Within r²SCAN, K1 Pb2 Pt2 (C2/m, monoclinic) is found to have an E above hull of 15 meV per atom, an atomization energy per atom of 3.90 eV per atom, a density of states at the Fermi energy of 0.51 per eV per atom, a bare Sommerfeld coefficient of 5.95 mJ/(mol K²), a density of 10.39 g cm⁻³ and a spin-orbit-corrected formation energy per atom of -0.282 eV per atom.
Within r²SCAN, Ba5Zn6 (Cmmm) is found to have an E above hull of 30 meV per atom, an atomization energy per atom of 1.90 eV per atom, a density of states at the Fermi energy of 0.93 per eV per atom, a bare Sommerfeld coefficient of 24.0 mJ/(mol K²) and a density of 4.90 g cm⁻³.
Within r²SCAN, SrCaMg2Sn2 (P-3m1) is found to have an E above hull of 51 meV per atom, an atomization energy per atom of 2.91 eV per atom, a density of states at the Fermi energy of 0.13 per eV per atom, a bare Sommerfeld coefficient of 1.80 mJ/(mol K²), a density of 4.03 g cm⁻³ and a spin-orbit-corrected formation energy per atom of -0.609 eV per atom.
Within r²SCAN, Mn2Ru3Ga (Cmmm) is found to have an E above hull of 31 meV per atom, an atomization energy per atom of 4.93 eV per atom, a density of states at the Fermi energy of 0.70 per eV per atom, a bare Sommerfeld coefficient of 9.96 mJ/(mol K²) and a density of 9.99 g cm⁻³.
Within r²SCAN, Ca8Pd2Sn (C2/m) is found to have an E above hull of 78 meV per atom, an atomization energy per atom of 3.00 eV per atom, a density of states at the Fermi energy of 0.49 per eV per atom, a bare Sommerfeld coefficient of 12.8 mJ/(mol K²), a density of 3.16 g cm⁻³ and a spin-orbit-corrected formation energy per atom of -0.437 eV per atom.
Fe6 V5 Zn1 (Immm, orthorhombic) was studied in r²SCAN, where its E above hull equals 83 meV per atom, its atomization energy per atom equals 4.44 eV per atom, its density of states at the Fermi energy equals 0.88 per eV per atom, its bare Sommerfeld coefficient equals 25.0 mJ/(mol K²) and its density equals 7.15 g cm⁻³.
Within r2SCAN+U, Al1 Cr1 O4 (Cmmm, orthorhombic) is found to have an E above hull of 105 meV per atom, a density of states at the Fermi energy of 0.19 per eV per atom, a bare Sommerfeld coefficient of 2.64 mJ/(mol K²) and a density of 4.36 g cm⁻³.
Within r²SCAN, Ba2 In1 Si1 (Amm2, orthorhombic) is found to have an E above hull of 43 meV per atom, an atomization energy per atom of 3.30 eV per atom, a density of states at the Fermi energy of 0.48 per eV per atom, a bare Sommerfeld coefficient of 4.52 mJ/(mol K²) and a density of 4.71 g cm⁻³.